Computed values

r2SCAN shifted to the HSE06 gap gives strontiohurlbutite (SrBe2P2O8) a n_∞ of 1.59, a high-frequency relative permittivity of 2.52, an index of refraction at 589 nm of 1.60, a long-wavelength birefringence of 0.008, a birefringence at a wavelength of 589 nm of 0.009 and an Abbe number V_d of 90.
DFT (r2SCAN) predicts that KSb(NO3)F3 in Pbca has a m_e* of 7.20 m_e.
r2SCAN + spin-orbit coupling gives MgSrSi in No. 62 (remark: The undoped crystal's own electrons and holes change the coefficient by 10 μV/K or more up to 10¹⁸ per cm³ at 300 K, up to 10¹⁹ at 600 K and up to 10²⁰ at 900 K, and the second set's often at heavier doping and lower temperature too. Those values, of which some even have their sign reversed, hang on the gap, and on giving electrons and holes the same relaxation time. r2SCAN usually makes a gap too narrow. HSE06 gives these bands a gap of 0.35 eV) an intrinsic σ/τ at room temperature of 0.019 ×10¹⁸ per Ω m s, an intrinsic σ/τ at 600 K of 0.55 ×10¹⁸ per Ω m s and an intrinsic σ/τ at 900 K of 2.2 ×10¹⁸ per Ω m s.
MACE-MPA-0 (machine-learned potential) gives Zn2HgBeMg2Te6 in No. 5 a transverse wave speed c_T in a polycrystalline solid of 1.794 km/s and a θ_D from the mean sound velocity of 190.1 K.
SevenNet-l3i5 (machine-learned potential) gives SnCaK2O4 in No. 10 a wavenumber of the lowest-lying optical phonon at the Brillouin zone centre (negative if imaginary) of 73.95 cm-1.
a learned potential predicts that glassy 75SiO2·25Y2O3 has a specific mass of 3.482 g/cm^3, a number density (ρ_N) of 72.298 atoms/nm³ and an average coordination number of the cations of 5.013.
hybrid DFT (HSE06) gives a substitutional Ag impurity at the In site in wolframite-type indium orthovanadate in No. 13 (sublattice concentration 1/4) (remark: doubtful: it includes the strain energy of another functional's geometry) a substitution energy E_sub of 6.07 eV.
DFT (r2SCAN) predicts that Ca2ScTaO6 in P21/m has a vibrational Helmholtz energy A_vib at 50 K of 63 meV/atom, a vibrational Helmholtz energy A_vib at 100 K of 62 meV/atom, a vibrational Helmholtz energy A_vib at 200 K of 53 meV/atom, a vibrational Helmholtz energy A_vib at 298 K of 36 meV/atom, a vibrational Helmholtz energy A_vib at 600 K of -51 meV/atom and a vibrational Helmholtz energy A_vib at 1000 K of -223 meV/atom.
PET-OMat-S (machine-learned potential) predicts that SrCa3Zn6Ga2 in R3m has a wavenumber of the lowest-lying optical phonon at the Brillouin zone centre (negative if imaginary) of 49.31 cm-1.
r2SCAN+U+rVV10 predicts that MnK5Cl8 in No. 65 has an a-axis electron effective mass of 18 m_e and an electron effective mass along [001] of 27 m_e.
DFT (r2SCAN) predicts that SnIn4Mg15 in No. 123 has a second-order elastic constant C11 of 76.0 GPa, a second-order elastic constant C12 of 30.7 GPa, a second-order elastic constant C13 of 29.7 GPa, a second-order elastic constant C33 of 77.3 GPa, a second-order elastic constant C44 of 23.9 GPa and a second-order elastic constant C66 of 24.9 GPa.
DFT (r2SCAN) predicts that LuLaO2 in No. 166 has a shear modulus of 96.2 GPa, an elastic modulus of 232 GPa, a ν of 0.20, a volumetric mass density of 9.54 g/cm^3, a bulk modulus −V(∂P/∂V) of 129 GPa and an A_U of 0.15.
DFT (r2SCAN) predicts that BiPd2BaAs in No. 11 has a second-order elastic constant C55 of 30.0 GPa, a second-order elastic constant C66 of 18.2 GPa, a second-order elastic constant C15 of 7.1 GPa and a second-order elastic constant C35 of -1.3 GPa.
DFT (r2SCAN) predicts that GaIn5Mg6 in No. 65 has a ⟨V_Bader⟩(Mg) of 7.9 Å3, a ⟨V_Bader⟩(In) of 36.9 Å3 and a ⟨V_Bader⟩(Ga) of 32.2 Å3.
hybrid DFT (HSE06) gives TiSc2BeO6 in No. 62 a computed band gap of 5.10 eV.
r2SCAN+rVV10 predicts that Na2GeS3 in No. 14 has a mean atomic volume of 22.8 A^3/atom.
r2SCAN+rVV10 gives glassy Al0.94Mg0.06O0.588N0.588 (remark: a learned potential made the glass) a specific mass of 3.02 g/cm^3.
DFT (r2SCAN) predicts that CrPd2Au in P4/mmm has a second-order elastic constant C11 of 211 GPa, a second-order elastic constant C12 of 124 GPa, a second-order elastic constant C13 of 139 GPa, a second-order elastic constant C33 of 206 GPa, a second-order elastic constant C44 of 80.5 GPa and a second-order elastic constant C66 of 73.8 GPa.
PBEsol+DMFT predicts that TiRuAl2 in Fm-3m has a largest persistent d-electron local moment in the paramagnet of 0.473 Bohr magnetons, a highest instantaneous on-site magnetic moment of the d electrons of 1.682 Bohr magnetons and a quasiparticle mass enhancement factor m*/m_b of 1.335.
DFT (r2SCAN) gives RuCo4Nb in No. 216 a site-projected magnetic moment of Nb of -0.40 Bohr magnetons, a site-projected magnetic moment of Co of 1.89 Bohr magnetons and a site-projected magnetic moment of Ru of 0.99 Bohr magnetons.
DFT (r2SCAN) gives HgNd in No. 221 (remark: 4f moments left out) a volume dependence of the magnetic moment, ∂ln m/∂ln V of 0.43.
DFT (r2SCAN) gives MnDyB4 in No. 55 a ρλ along the worst axis of 56.0 ×10⁻¹⁶ Ω m².
DFT (r2SCAN) predicts that BaZrSi2O7 in P21/c (at 300 K) has a lattice thermal conductivity (κ_l) along [100] of 3.2 W/(m K), a lattice thermal conductivity along the b axis of 3.0 W/(m K) and a κ_L along c of 3.4 W/(m K).
hybrid DFT (HSE06) predicts that ReNiBa2O6 in No. 225 has a computed direct band gap of 1.34 eV.
DFT (r2SCAN) predicts that Ru2Sr2Ge2C in No. 12 has a shortest Ru–C bond length of 1.86 Å, a shortest Ru–Ge bond length of 2.45 Å and a shortest Sr–C bond length of 2.87 Å.
DFT (r2SCAN) predicts that a CoSi3P3(100) slab in No. 4 (outermost layer a half layer of Si, subsurface P, from the bulk band edges) has a surface electron affinity χ of 4.14 eV.
r2SCAN with HSE06 band edges gives a substitutional N impurity at the O site in MgSr2Ge2O7 melilite (2c site (0, 0.5, 0.82)) a number of unpaired electrons (q = +3) of 0.00, a number of unpaired electrons (q = +2) of 1, a number of unpaired electrons (q = +1) of 0.00, a number of unpaired electrons (q = 0) of 1 and a number of unpaired electrons (q = -1) of 0.00.
DFT (r2SCAN) predicts that a random solid solution of Ni3Ge0.25Sn0.75 in No. 221 has a mean atomic volume of 12.2 A^3/atom.
DFT (r2SCAN) gives the Mössbauer hyperfine parameters of 99Ru in OsRuCa2O6 in No. 11 an isomer shift (IS) at the Ru site relative to Ru metal of -0.51 mm/s, a nuclear quadrupole coupling constant of ruthenium of 0.24 mm/s, a V_zz at the Ru nucleus of 3.04 ×10²¹ V/m² and an asymmetry parameter of the electric field gradient at Ru of 0.33.
r2SCAN+rVV10 predicts that a film of monoclinic MoO2(10-1) on tetragonal Zr9S2(101) has an interfacial work of separation of 3.62 J/m², a shortest distance across the interface of 1.99 Å and a ΔΦ (MoO2 relative to Zr9S2) of 2.76 eV.
DFT (r2SCAN) gives Au2PtSr3 in No. 65 a 5d orbital population per Pt atom (occupied states) of 9.6, an E_F-referenced center of mass of the occupied Pt 5d partial DOS of -2.65 eV, a 5d orbital population per Au atom (occupied states) of 9.9 and an E_F-referenced center of mass of the occupied Au 5d partial DOS of -4.69 eV.
rVV10 predicts that TiSn2S5Se in No. 8 has a wavenumber of the lowest-lying optical phonon at the Brillouin zone centre (negative if imaginary) of -51.22 cm-1.